DFT results

compound & space group & system & theory & remark & surface energy [J/m²] & experiment \\
\hline
BaCdPo2 (001) surface & Pnma & - & r²SCAN+rVV10 & perhaps lowered by a distortion & 0.4 & - \\
Sc3Se4 (201) surface & Cmmm & - & DFT (r2SCAN) & - & 0.5 & - \\
CFe2SiTh (131) surface & Cmcm & - & r²SCAN+rVV10 & - & 2.4 & - \\
Ag15Al16CuS24Se8 (1-32) surface & P1 & - & DFT (r2SCAN) & - & 0.5 & - \\
BaGePd (201) surface & P213 & - & DFT (r2SCAN) & - & 0.9 & - \\
21R-CSi (11-20) surface & - & outermost layer CSi, subsurface CSi & DFT (r2SCAN) & - & 3.1 & CSi (hexagonal, P63mc): mean surface energy 3 J/m² \\
NbNdO4 (24-1) surface & C2/c & - & DFT (r2SCAN) & - & 1.1 & - \\
CeGe2PdPt (102) surface & P4/nmm & - & DFT (r2SCAN) & - & 1.3 & - \\
rock-salt SnTe (110) surface & Fm-3m & outermost layer SnTe, subsurface SnTe & r²SCAN+rVV10 & - & 0.5 & - \\
M-YTaO4 & C2/c & (11-1) surface, ending in O over Y & DFT (r2SCAN) & - & 1.4 & - \\
MgP2Pd3 (001) surface & C2/m & - & DFT (r2SCAN) & - & 0.9 & - \\
Cd6Mg14Se35TeZn14 (010) surface & Cm & - & DFT (r2SCAN) & - & 0.3 & - \\
K2SnTe3 (001) surface & Cmce & - & DFT (r2SCAN) & - & 0.2 & - \\
IrRbSi (001) surface & P4/nmm & - & r²SCAN+rVV10 & - & 0.1 & - \\
Ti4GaC2As & P-6m2 & (11-20) surface, 7.7 Å film & hybrid DFT (HSE06) & doubtful: it includes the strain energy of another functional's geometry & 2.3 & - \\
Bi2CoTi4 (101) surface & I4/mcm & 10.9 Å thick film & hybrid DFT (HSE06) & doubtful: it includes the strain energy of another functional's geometry & 1.6 & - \\